Ba2Rh2Si (C2/c) by r2SCAN => elastic modulus c44 15.5 GPa, elastic modulus c55 16.9 GPa, elastic modulus c66 12.6 GPa, elastic modulus c15 -1.6 GPa, elastic modulus c25 5.0 GPa, elastic modulus c35 -1.0 GPa